{"formula": "NaGdW2O8", "sg": "I-4", "case": "(112) surface", "xc": "HSE06, as a correction to r²SCAN+U+rVV10", "surface ionization energy I from DFT-HSE06 [eV]": 8.75, "electron affinity χ of the lowest-energy surface calculated with HSE06 [eV]": 3.34}